DFT results

1. tetragonal La2ScAlO6 (#123): GGA-PBEsol unit cell volume (Z = 1) 119.2 Å³
2. Sr3NiN2O (P4/mmm): SevenNet-l3i5 (machine-learned potential) (remark: not the ground state) cell volume V 129.2 Å³, number of atoms in the cell 7
3. hexagonal Ti2Cd (#194): GGA-PBEsol volume of the conventional unit cell (6 atoms) 106.7 Å³, volume per atom 17.78 Å³
4. In3Al3N2Sb4 (P3m1): r²SCAN+SOC unit cell volume (12 atoms) 302.2 Å³, volume per atom 25.19 Å³
5. In4C2Ge (R3m): DFT-LDA unit-cell volume (hexagonal axes, Z = 3) 412.3 Å³
6. Ca2LuSnN (P4/mmm): r²SCAN+rVV10 unit cell volume (Z = 1) 108.1 Å³
7. monoclinic CaHg2Te3 (#9): r²SCAN+rVV10 cell volume 903.8 Å³, number of formula units Z 4
8. trigonal GeSSe (#156): DFT-LDA volume of the conventional unit cell (3 atoms) 60.38 Å³
9. rhombohedral LaYGeI2 (#160): MACE-MPA-0+D3(BJ) (machine-learned potential) volume of the conventional unit cell (hexagonal axes, Z = 3) 508.1 Å³, volume per atom 33.87 Å³
10. tetragonal PtCu3 (#139): MEAM (force field) unit cell volume (Z = 4) 203.2 Å³
11. cubic Nd3Ni6Ga2 (#229): r2SCAN meta-GGA unit-cell volume 728.6 Å³, number of formula units Z 4, volume per atom 16.56 Å³
12. Cd5OSe4 (I-4m2): SevenNet-l3i5 (machine-learned potential) cell volume 534.6 Å³, number of atoms in the cell 20, volume per atom 26.73 Å³